{"compound": "PtCuCl6", "space_group": "No. 12", "method": "r2SCAN+rVV10", "cohesive energy Ec including the spin-orbit interaction [eV atom⁻¹]": 2.87}
{"compound": "IrN2Cl4", "space_group": "No. 2", "method": "r2SCAN+rVV10", "cohesive energy Ec including the spin-orbit interaction [eV atom⁻¹]": 3.55}